[r2SCAN] rhombohedral InF3 (indium trifluoride) [No. 167]: unit cell volume (hexagonal axes, Z = 6) = 354.5 Å³
[MS1] tetragonal CrRu6Sn [No. 123]: unit cell volume = 111.6 Å³, number of atoms in the cell = 8
[r2SCAN+rVV10] orthorhombic BiSF [No. 62]: volume of the unit cell (12 atoms) = 223.9 Å³, volume per atom = 18.66 Å³
[r2SCAN] trigonal BaNpTaO6 [No. 163]: unit-cell volume = 303.3 Å³, number of formula units Z = 2
[PBEsol] Ti2MoNiSi4 [Pm]: volume of the conventional unit cell (8 atoms) = 111.2 Å³
[PBE] orthorhombic Sr2SnZrO6 [No. 25]: unit cell volume (10 atoms) = 143.2 Å³
[PET-MAD-S 1.6 (machine-learned potential)] orthorhombic Sc3BAl2N6 [No. 38]: unit-cell volume (24 atoms) = 268.5 Å³
[MACE-MPA-0 (machine-learned potential)] tetragonal TaAsO5 [No. 129]: cell volume = 187.7 Å³, number of atoms in the cell = 14
[MACE-MPA-0 (machine-learned potential)] rhombohedral Ti2Nb2Si3 [No. 166]: unit cell volume (hexagonal axes) = 353.0 Å³, number of atoms in the cell = 21
[SevenNet-l3i5 (machine-learned potential)] orthorhombic TaNbO5 [No. 38]: conventional cell volume (Z = 2) = 200.1 Å³
[r2SCAN+U] monoclinic BaCrWO6 [No. 5]: volume of the conventional unit cell (18 atoms) = 261.7 Å³
[LDA] Ga2SeTe2 [R-3m]: volume of the conventional unit cell (hexagonal axes, Z = 3) = 358.1 Å³, volume per atom = 23.88 Å³
[r2SCAN] Ti15CrCu8O4 [R-3m]: cell volume V (hexagonal axes) = 1100 Å³, number of formula units Z = 3
[PBEsol] tetragonal BeS (beryllium monosulfide) [No. 136]: cell volume V (8 atoms) = 118.8 Å³, volume per atom = 14.85 Å³
[PBEsol] Cs2PtF4Cl2 [I4/mmm]: cell volume (18 atoms) = 410.4 Å³
[rSCAN] In2O [Pn-3m]: cell volume = 127.5 Å³, number of formula units Z = 2, volume per atom = 21.25 Å³